Li2HfO3 (lithium hafnate) in C2/c, holes in the valence band | r²SCAN with spin–orbit coupling | Seebeck coefficient at 300 K (doping 1e+18 per cm³): 596 μV/K | Seebeck coefficient at 300 K (doping 1e+19 per cm³): 400 μV/K | Seebeck coefficient at 300 K (doping 1e+20 per cm³): 223 μV/K | Seebeck coefficient at 300 K (doping 1e+21 per cm³): 128 μV/K
lanthanum stannate pyrochlore, holes in the valence band | r²SCAN with spin–orbit coupling | Seebeck coefficient at 300 K (doping 1e+18 per cm³): 684 μV/K | Seebeck coefficient at 300 K (doping 1e+19 per cm³): 486 μV/K | Seebeck coefficient at 300 K (doping 1e+20 per cm³): 291 μV/K | Seebeck coefficient at 300 K (doping 1e+21 per cm³): 117 μV/K
Ca3AsBr3 in Pm-3m, holes in the valence band | HSE06 with spin–orbit coupling | Seebeck coefficient at 300 K (doping 1e+18 per cm³): 454 μV/K | Seebeck coefficient at 300 K (doping 1e+19 per cm³): 260 μV/K | Seebeck coefficient at 300 K (doping 1e+20 per cm³): 99 μV/K | Seebeck coefficient at 300 K (doping 1e+21 per cm³): 38 μV/K
ordered Ba0.75Sr0.25O in Cmmm, holes in the valence band | HSE06 with spin–orbit coupling | Seebeck coefficient at 300 K (doping 1e+18 per cm³): 576 μV/K | Seebeck coefficient at 300 K (doping 1e+19 per cm³): 380 μV/K | Seebeck coefficient at 300 K (doping 1e+20 per cm³): 203 μV/K | Seebeck coefficient at 300 K (doping 1e+21 per cm³): 82 μV/K